Calculated properties

r2SCAN+U gives Ag2CuMnF8 (C2) a unit cell volume of 327.1 Å³ and a number of atoms in the cell of 24.
DFT-r2SCAN gives Ca3BN3 (P4/mmm, #123) a unit cell volume (Z = 1) of 102.0 Å³.
PET-OMat (a learned potential that was trained on PBE), at its own relaxed structure and not DFT's gives L12 PbPd3 a unit cell volume of 69.52 Å³ and a number of formula units Z of 1.
PET-OMat-S (machine-learned potential) predicts that Ag4SeS3 (Pm) has a unit cell volume of 166.7 Å³ and a number of formula units Z of 1.
PET-OMAD-S+D3(BJ) (machine-learned potential) gives 2H-SnS2 a unit cell volume (Z = 1) of 63.00 Å³ and a volume per atom of 21.00 Å³.
DFT-PBEsol gives the Ta-Mo-Co compound Ta5MoCo4 (P4/mmm, #123) a unit cell volume (Z = 1) of 143.0 Å³.
PET-OMat-S (machine-learned potential) gives niobium vanadium carbide (NbVC) (P3m1, #156) a unit cell volume of 37.88 Å³, a number of formula units Z of 1 and a volume per atom of 12.63 Å³.
r2SCAN+D3(BJ) gives tantalum tin selenide (TaSnSe4) (P2/m, #10) a unit cell volume (6 atoms) of 150.4 Å³.
DFT-r2SCAN gives PdBa8Te5O24 (R3m, #160) a unit cell volume (hexagonal axes) of 1729 Å³ and a number of atoms in the cell of 114.
SCAN gives C15 Ir2Nd a unit cell volume (Z = 8) of 436.8 Å³.
DFT-PBE gives Nb2ZrCN2 (P-3m1, #164) a unit cell volume of 68.41 Å³, a number of atoms in the cell of 6 and a volume per atom of 11.40 Å³.
DFT-r2SCAN gives copper indium sulfide (CuIn5S8) (C2, #5) a unit cell volume of 697.2 Å³, a number of atoms in the cell of 28 and a volume per atom of 24.90 Å³.